First-principles data

GGA-PBEsol predicts that KHS (Pmc21) has a volume of the unit cell (12 atoms) of 368.1 Å³.
DFT-LDA predicts that the Sr-Ni-Au-Zn compound SrNiAuZn (R3m) has a volume of the unit cell (hexagonal axes) of 242.9 Å³ and a number of formula units Z of 3.
GGA-PBEsol predicts that the V-Hg compound VHg (Pm-3m) (remark: not the ground state) has a volume of the unit cell of 34.41 Å³ and a number of atoms in the cell of 2.
r²SCAN+U predicts that bismuth cobalt oxide (Bi2CoO6) (P-31m) has a volume of the unit cell (9 atoms) of 114.6 Å³.
r²SCAN predicts that titanium germanide (Ti5Ge3) (I4/mcm) has a volume of the unit cell (Z = 4) of 507.8 Å³.
MACE-MPA-0 (machine-learned potential) gives cesium lithium magnesium sulfide (CsLiMgS2) (C2/m) a volume of the unit cell of 525.5 Å³, a number of atoms in the cell of 20 and a volume per atom of 26.27 Å³.
r²SCAN+rVV10 gives C19H15NO2 (P-1) a volume of the unit cell of 686.7 Å³ and a number of formula units Z of 2.
MACE-MPA-0 (machine-learned potential) gives the Ta-W-Mo compound Ta4W3Mo4 (C2/m) a volume of the unit cell (Z = 2) of 365.5 Å³.
r²SCAN gives indium aluminum phosphide (InAlP2) (P-4m2) a volume of the unit cell of 91.84 Å³ and a number of formula units Z of 1.
DFT-LDA gives Ga4As3Bi (P-43m) a volume of the unit cell (Z = 1) of 193.8 Å³.
DFT-LDA gives Cd4SSe2Te (Pmm2) a volume of the unit cell of 224.9 Å³ and a number of formula units Z of 1.
GGA-PBE gives CoAg (P-6m2) a volume of the unit cell of 29.26 Å³ and a number of formula units Z of 1.